Computed values

- Li2Cu (I4/mmm): r2SCAN magnetic moment per formula unit 0.00 μB
- Zr3C2 (C2/c): r2SCAN magnetic moment 0.00 μB per formula unit
- KZn7Pd7NbF48 (P1): r2SCAN0 magnetic moment per formula unit 0.00 μB
- Sc-V-Rh compound ScVRh₂ (Fm3̄m): r2SCAN total magnetic moment 0.00 μB per formula unit
- magnesium metaborate (P2₁/c): r2SCAN net moment per formula unit 0.00 μB
- MnHf3Mo8O32 (R-3m): r2SCAN+U (remark: the magnetic order is undecided) total spin moment 3.00 μB per formula unit
- AsP₃Pu₄ (Pm3̄m): PBEsol+SOC (remark: another spin order may be lower) net moment 17.78 μB/formula unit
- Cr₂PtSe₂Te₄ (P3m1): optB88-vdW (remark: another spin order may be lower) total spin moment 5.20 μB per formula unit
- LaEuNi2O6 (P4/mmm): PBEsol (remark: another spin order may be lower) magnetic moment 6.03 μB per formula unit
- Li-Fe-Pd-Al compound LiFe₂Pd₃Al₆ (P4mm): r2SCAN net moment per formula unit 0.00 μB
- S₃SeSnV (Pm): r2SCAN+D3(BJ)+SOC (remark: another spin order may be lower) total spin moment per formula unit 0.99 μB
- FeSb2 (Pnnm): LDA (remark: other calculations of this phase find no net moment) magnetic moment 0.90 μB/formula unit
- Pu-Pb compound PuPb₂ (I4₁/amd): r2SCAN net magnetic moment 0.00 μB per formula unit
- BeZnSn2As4 (I-4): HSE06 magnetic moment per formula unit 0.00 μB
- Eu-Pt-Al-Ga compound EuPtAl₂Ga (Fmm2): PBEsol (remark: another spin order may be lower) net moment 6.82 μB/formula unit
- Sc-Tc compound ScTc₂ (I4/mmm): r2SCAN total spin moment per formula unit 0.00 μB
- K₂SeTe₂Ti (Cmc2₁): r2SCAN+rVV10 total magnetic moment per formula unit 0.00 μB
- NiAuCo2In2 (P3m1): WC (remark: another spin order may be lower) total spin moment 1.81 μB/formula unit
- nickel vanadium oxide Ni₂VO₄ (Cmmm): r2SCAN+U total magnetic moment per formula unit 0.00 μB
- UAl2 (Fd-3m): PBEsol (remark: other calculations of this phase find no net moment) magnetic moment 2.23 μB per formula unit
- lithium titanium nitride LiTi₂N₃ (C2/m): r2SCAN total magnetic moment 0.00 μB/formula unit
- Co2IrO4 (Pnnm): r2SCAN+U net moment 0.00 μB/formula unit
- FeCo4Pt6Zn (Pmm2): vdW-DF2 (remark: another spin order may be lower) magnetic moment 11.38 μB per formula unit
- Nb-Fe-Mn compound Nb₂FeMn (Fm3̄m): PBEsol+SOC (remark: other calculations of this phase find no net moment) net magnetic moment 0.96 μB/formula unit
- iron aluminum germanide FeAlGe (I4mm): r2SCAN (remark: other calculations of this phase find no net moment) total spin moment 1.00 μB per formula unit
- defect chalcopyrite zinc aluminum selenide: r2SCAN net moment per formula unit 0.00 μB
- SrCrGe (P4/nmm): PBEsol+SOC (remark: not the ground state) magnetic moment 2.94 μB/formula unit
- hafnium germanate (C2): HSEsol magnetic moment 0.00 μB per formula unit
- B8AsP (R3m): r2SCAN+rVV10 total spin moment 0.00 μB/formula unit
- Nb-Mn-Fe compound Nb₁₂Mn₃Fe (Fm3̄): r2SCAN net magnetic moment 8.09 μB/formula unit
- cesium cobalt bromide Cs₂CoBr₄ (Pnma): r2SCAN+U+rVV10 total magnetic moment 0.00 μB/formula unit
- Cd₅Cl₁₀H₂MnO₂ (R3̄m): HSE06+D3 total magnetic moment per formula unit 5.0 Bohr magnetons